First-principles data

CaAl2Ge2O8 (P-3), p-type transport
functional: HSE06 + SOC
remark: The holes are so heavy that they may hop rather than move in bands, which the calculation assumes
thermoelectric power at 600 K and a carrier density of 1e+18 cm⁻³: 818 μV K⁻¹
thermoelectric power at 600 K and a carrier density of 1e+19 cm⁻³: 620 μV K⁻¹
thermoelectric power at 600 K and a carrier density of 1e+20 cm⁻³: 422 μV K⁻¹
thermoelectric power at 600 K and a carrier density of 1e+21 cm⁻³: 222 μV K⁻¹

NaAlSe2 (I4/mcm), CB electrons
functional: HSE06 + SOC
thermoelectric power at 600 K and a carrier density of 1e+18 cm⁻³: -381 μV K⁻¹
thermoelectric power at 600 K and a carrier density of 1e+19 cm⁻³: -193 μV K⁻¹
thermoelectric power at 600 K and a carrier density of 1e+20 cm⁻³: -61 μV K⁻¹

SrCd2P2 (P-3m1), p-type transport
functional: r2SCAN + SOC
thermoelectric power at 600 K and a carrier density of 1e+18 cm⁻³: 590 μV K⁻¹
thermoelectric power at 600 K and a carrier density of 1e+19 cm⁻³: 394 μV K⁻¹
thermoelectric power at 600 K and a carrier density of 1e+20 cm⁻³: 212 μV K⁻¹
thermoelectric power at 600 K and a carrier density of 1e+21 cm⁻³: 73 μV K⁻¹

Janus SnSeS (P3m1), CB electrons
functional: r2SCAN + SOC
remark: The undoped crystal's own electrons and holes change the coefficient by 10 μV/K or more up to 10¹⁸ per cm³ at 900 K, and the second set's often at heavier doping and lower temperature too. Those values hang on the gap, and on giving electrons and holes the same relaxation time. r2SCAN usually makes a gap too narrow. HSE06 gives these bands a gap of 1.48 eV
thermoelectric power at 600 K and a carrier density of 1e+18 cm⁻³: -636 μV K⁻¹
thermoelectric power at 600 K and a carrier density of 1e+19 cm⁻³: -438 μV K⁻¹
thermoelectric power at 600 K and a carrier density of 1e+20 cm⁻³: -244 μV K⁻¹
thermoelectric power at 600 K and a carrier density of 1e+21 cm⁻³: -81 μV K⁻¹

Ga4GeSb2Se (I-42m), p-type transport
functional: r2SCAN + SOC
remark: The undoped crystal's own electrons and holes change the coefficient by 10 μV/K or more up to 10¹⁹ per cm³ at 600 K and up to 10¹⁹ at 900 K, and the second set's often at heavier doping and lower temperature too. Those values, of which some even have their sign reversed, hang on the gap, and on giving electrons and holes the same relaxation time. r2SCAN usually makes a gap too narrow. HSE06 gives these bands a gap of 0.58 eV
thermoelectric power at 600 K and a carrier density of 1e+18 cm⁻³: -37 μV K⁻¹
thermoelectric power at 600 K and a carrier density of 1e+19 cm⁻³: 299 μV K⁻¹
thermoelectric power at 600 K and a carrier density of 1e+20 cm⁻³: 168 μV K⁻¹
thermoelectric power at 600 K and a carrier density of 1e+21 cm⁻³: 69 μV K⁻¹

Sr2Sb2O2S3 (C2/m), holes
functional: r2SCAN + SOC
thermoelectric power at 600 K and a carrier density of 1e+18 cm⁻³: 569 μV K⁻¹
thermoelectric power at 600 K and a carrier density of 1e+19 cm⁻³: 373 μV K⁻¹
thermoelectric power at 600 K and a carrier density of 1e+20 cm⁻³: 192 μV K⁻¹
thermoelectric power at 600 K and a carrier density of 1e+21 cm⁻³: 78 μV K⁻¹

BaSr2AsN (P4/mmm), p-type transport
functional: r2SCAN + SOC
remark: The undoped crystal's own electrons and holes change the coefficient by 10 μV/K or more up to 10¹⁹ per cm³ at 300 K, up to 10²⁰ at 600 K and up to 10²⁰ at 900 K, and the second set's often at heavier doping and lower temperature too. Those values, of which some even have their sign reversed, hang on the gap, and on giving electrons and holes the same relaxation time. r2SCAN usually makes a gap too narrow. HSE06 gives these bands a gap of 0.50 eV
thermoelectric power at 600 K and a carrier density of 1e+18 cm⁻³: -45 μV K⁻¹
thermoelectric power at 600 K and a carrier density of 1e+19 cm⁻³: 39 μV K⁻¹
thermoelectric power at 600 K and a carrier density of 1e+20 cm⁻³: 180 μV K⁻¹
thermoelectric power at 600 K and a carrier density of 1e+21 cm⁻³: 87 μV K⁻¹

ordered Rb0.5Li0.5BH4 (Cmc21), p-type transport
functional: r2SCAN + SOC
remark: The holes are so heavy that they may hop rather than move in bands, which the calculation assumes
thermoelectric power at 600 K and a carrier density of 1e+18 cm⁻³: 878 μV K⁻¹
thermoelectric power at 600 K and a carrier density of 1e+19 cm⁻³: 679 μV K⁻¹
thermoelectric power at 600 K and a carrier density of 1e+20 cm⁻³: 481 μV K⁻¹
thermoelectric power at 600 K and a carrier density of 1e+21 cm⁻³: 281 μV K⁻¹